Computed values

CdSiSe$_3$ in I$\bar{4}$2d
functional: DFT (r2SCAN)
calculated band-gap energy: 2.17 eV

cristobalite-type BAsO4 in I-4
functional: DFT (PBEsol)
calculated band-gap energy: 4.43 eV

HfTiN in Cmmm, ε$_{biax}$ = +3% in the (001) plane, all other strains zero
functional: DFT (PBEsol)
calculated band-gap energy: 0.00 eV

B$_2$NP in I$\bar{4}$2d
functional: HSE06@PBE
calculated band-gap energy: 3.33 eV

cesium zirconium iodide in Fm$\bar{3}$m
functional: DD-r2SCANH with spin-orbit coupling
calculated band-gap energy: 3.27 eV

Ba$_2$BiVO$_6$ in Cmc2$_1$
functional: hybrid DFT (HSE06)
calculated band-gap energy: 4.03 eV

pirquitasite (silver zinc tin sulfide) in I$\bar{4}$
functional: hybrid DFT (HSE06)
calculated band-gap energy: 1.64 eV

HfZrC$_2$ in P4/nmm
functional: DFT (PBE)
calculated band-gap energy: 0.00 eV

CuTe2I in P21/c
functional: r2SCAN+rVV10
calculated band-gap energy: 0.88 eV
lab value: optical gap = 1.2 eV (single crystal, 298 K, spectral reflectance)

TiSnSSe$_3$ in Cm, two-dimensional structure, 3 monolayers
functional: PBE+D3(BJ)
calculated band-gap energy: 0.00 eV

Sc$_2$InN$_3$ in I4/mmm, uniaxially strained by -2.4% along [001]
functional: TPSS
calculated band-gap energy: 0.57 eV

SrCo$_2$ThO$_6$ in P1
functional: r2SCANh
calculated band-gap energy: 1.69 eV

BeHCl in P2$_1$/c
functional: hybrid DFT (HSE06)
calculated band-gap energy: 6.86 eV

Al3Sb2As in I-4m2
functional: DFT (PBEsol)
calculated band-gap energy: 0.87 eV

In$_2$AlN$_3$ in P$\bar{3}$m1
functional: HSE06@PBE
calculated band-gap energy: 2.16 eV

RbLaHfZrO$_6$ in Cm
functional: DFT (PBEsol)
calculated band-gap energy: 3.18 eV

tetragonal lead titanate in P4mm, biaxially strained by -1% in the (001) plane
functional: PBE0
calculated band-gap energy: 3.95 eV

LiRhTiO$_4$ in Imma
functional: hybrid DFT (HSE06)
calculated band-gap energy: 2.76 eV

Fe$_2$WGa in Fm$\bar{3}$m
functional: DFT (r2SCAN)
calculated band-gap energy: 0.00 eV

Tl$_2$BiInS$_4$ in C2/c
functional: hybrid DFT (HSE06)
calculated band-gap energy: 1.34 eV

hexagonal samarium oxide in P$\bar{3}$m1
functional: DFT (r2SCAN)
remark: 4f levels left out
calculated band-gap energy: 4.38 eV
lab value: Sm2O3 (phase not stated): band gap = 5.0 eV

lithium barium fluoride in Pm$\bar{3}$m, uniaxially strained by +1% along [001]
functional: DFT (r2SCAN)
calculated band-gap energy: 7.41 eV
lab value: unstrained LiBaF3 (Pm-3m): band gap = 9.8 eV

Cs$_2$NaGaF$_6$ in Fm$\bar{3}$m
functional: hybrid DFT (HSE06)
calculated band-gap energy: 8.36 eV

KCl2F in R3m
functional: hybrid DFT (HSE06)
calculated band-gap energy: 4.34 eV

Ni$_4$BeAs in P2$_1$/m
functional: DFT (PBE)
calculated band-gap energy: 0.00 eV

Zn$_3$Te$_2$Br$_2$ in Cm
functional: hybrid DFT (HSE06)
calculated band-gap energy: 2.23 eV

chlorine trifluoride in C2/m
functional: hybrid DFT (HSE06)
calculated band-gap energy: 4.32 eV

RuOsB$_4$ in Pmm2
functional: DFT (r2SCAN)
calculated band-gap energy: 0.00 eV

Be5Se3S2 in Cmc21
functional: DD-RSH-CAM with spin-orbit coupling
calculated band-gap energy: 4.67 eV

defect chalcopyrite HgAl$_2$Te$_4$
functional: DFT (PBE)
calculated band-gap energy: 1.08 eV

AuPd$_2$Sn in P$\bar{6}$m2
functional: vdW-DF-cx
remark: doubtful: it relaxed to a cell whose proportions differ from the given one's by over 8%
calculated band-gap energy: 0.00 eV

Li$_8$TiS$_6$ in P6$_3$cm
functional: hybrid DFT (HSE06)
calculated band-gap energy: 3.49 eV